Simulation summary

We ran DFT (r2SCAN) on Zn2Cu5Ni5 [C2/m] and found that its plasma frequency ω_p is 4.64 eV, its rms Fermi velocity ⟨v_F²⟩^(1/2) is 4.23 ×10⁵ m/s, its ρ_0 × λ is 10.3 ×10⁻¹⁶ Ω m², its minimum unscreened plasma frequency is 3.72 eV, its maximum plasma energy ħω_p is 5.19 eV and its ρλ product along the best axis is 8.43 ×10⁻¹⁶ Ω m².